{"formula": "SrLaGaO4", "sg": "I4mm", "case": "Zr on La's site, in the growth that favours it most", "xc": "r2SCAN with HSE06 band edges", "remark": "further charges may be stable", "formation energy in the +1 charge state with the Fermi level at the valence band maximum [eV]": -1.18, "formation energy in the 0 charge state with the Fermi level at the valence band maximum [eV]": 3.04, "formation energy in the -1 charge state with the Fermi level at the valence band maximum [eV]": 8.36}
{"formula": "RbLuBeF6", "sg": "P21/m", "xc": "r2SCAN meta-GGA", "number of 2p electrons per fluorine atom in filled states": 5.6, "F 2p-band center vs. VBM (occupied states) [eV]": -1.96}
{"formula": "CuFSe", "sg": "Pmn2_1, #31", "xc": "r2SCAN meta-GGA", "worst-axis ρ0λ [×10⁻¹⁶ Ω m²]": 99.5}
{"formula": "Hf4MnTa4Ti7", "sg": "P-43m, #215", "case": "in the Hf4Ta4MnRu7 lattice", "xc": "r2SCAN meta-GGA", "calculated band gap [eV]": 0.0}